[r²SCAN] NaLi2GdBi2 [P-3m1, No. 164]: EFG Vzz (Bi) = 4.60 ×10²¹ V/m², electric field gradient asymmetry η at the bismuth nucleus = 0.04, Bi quadrupolar coupling magnitude = 47.0 MHz, max. NQR freq. (Bi) = 7.83 MHz
[r²SCAN] ZrRh3Ge2 [P63/mmc, No. 194]: EFG Vzz (Zr) = -4.86 ×10²¹ V/m², electric field gradient asymmetry η at the zirconium nucleus = 0.00, Zr quadrupolar coupling magnitude = 20.7 MHz, max. NQR freq. (Zr) = 6.20 MHz, EFG Vzz (Ge) = 6.91 ×10²¹ V/m², electric field gradient asymmetry η at the germanium nucleus = 0.00
[r²SCAN+rVV10] CaH2Cl6 [C2/c, No. 15]: EFG Vzz (Ca) = -1.66 ×10²¹ V/m², electric field gradient asymmetry η at the calcium nucleus = 0.41, Ca quadrupolar coupling magnitude = 1.64 MHz, max. NQR freq. (Ca) = 0.345 MHz, EFG Vzz (H) = 1.98 ×10²¹ V/m², electric field gradient asymmetry η at the hydrogen nucleus = 0.03
[r²SCAN] SrPt4Sn12 [Im-3, No. 204]: EFG Vzz (Sr) = 0.00 ×10²¹ V/m², EFG Vzz (Sn) = 10.0 ×10²¹ V/m², electric field gradient asymmetry η at the tin nucleus = 0.96
[r²SCAN] Na2Cu2TeSe [P-6m2, No. 187]: EFG Vzz (Na) = -0.061 ×10²¹ V/m², electric field gradient asymmetry η at the sodium nucleus = 0.00, Na quadrupolar coupling magnitude = 0.154 MHz, max. NQR freq. (Na) = 0.077 MHz, EFG Vzz (Te) = -4.54 ×10²¹ V/m², electric field gradient asymmetry η at the tellurium nucleus = 0.00
[r²SCAN] NiPtZn2 [I4/mmm, No. 139]: EFG Vzz (Ni) = 2.69 ×10²¹ V/m², electric field gradient asymmetry η at the nickel nucleus = 0.00, Ni quadrupolar coupling magnitude = 10.5 MHz, max. NQR freq. (Ni) = 5.27 MHz, EFG Vzz (Zn) = -2.15 ×10²¹ V/m², electric field gradient asymmetry η at the zinc nucleus = 0.00
[r²SCAN] Ba2Sr(PO4)2 [R-3m, No. 166]: EFG Vzz (Ba) = -5.94 ×10²¹ V/m², electric field gradient asymmetry η at the barium nucleus = 0.00, Ba quadrupolar coupling magnitude = 33.9 MHz, max. NQR freq. (Ba) = 17.0 MHz, EFG Vzz (Sr) = -8.54 ×10²¹ V/m², electric field gradient asymmetry η at the strontium nucleus = 0.00
[r²SCAN] Ba3TmRu2O9 [P63/mmc, No. 194]: EFG Vzz (Ru) = -9.43 ×10²¹ V/m², electric field gradient asymmetry η at the ruthenium nucleus = 0.00, Ru quadrupolar coupling magnitude = 105 MHz, max. NQR freq. (Ru) = 31.5 MHz